Simulation summary

Li2Y2FeS5 [Cm] | r2SCAN | unit-cell volume: 1615 Å³ | number of atoms in the cell: 80
tetragonal Al9 Ni1 Ru2 Ta4 [P4mm, No. 99] | HSE06 | unit-cell volume: 241.7 Å³ | number of formula units Z: 1 | volume per atom: 15.11 Å³
monoclinic Fe1 Ge2 O7 Pr1 [P2_1/c, No. 14] | r2SCAN+U | unit-cell volume: 561.9 Å³ | number of atoms in the cell: 44
monoclinic Mg3 Pb3 S8 Zn2 [C2/m, No. 12] | PBE | unit-cell volume: 684.4 Å³ | number of atoms in the cell: 32
rhombohedral Ag1 Al1 Au4 La2 [R-3m, No. 166] | PBE | unit-cell volume (hexagonal axes): 547.9 Å³ | number of atoms in the cell: 24
WIr7 [Fm-3m] | LDA | unit-cell volume: 444.4 Å³ | number of formula units Z: 4 | volume per atom: 13.89 Å³
monoclinic Al2 S2 Se1 [C2/m, No. 12] | rVV10 | unit-cell volume (Z = 4): 441.5 Å³
tetragonal ordered Hf0.5Zr0.5SiO4 [I-4m2, No. 119] | PBEsol | unit-cell volume: 261.4 Å³ | number of atoms in the cell: 24